DFT results

| crystal | symmetry | theory | result |
|---|---|---|---|
| AsCd<sub>6</sub>Cs<sub>3</sub>P<sub>5</sub>Rb<sub>3</sub> | P31m, No. 157 | PBEsol | unit-cell volume (Z = 1) 554.0 Å³; volume per atom 30.78 Å³ |
| Cu2HgSnSe2Te2 | Fmm2 | HSE06 | unit-cell volume (32 atoms) 885.1 Å³ |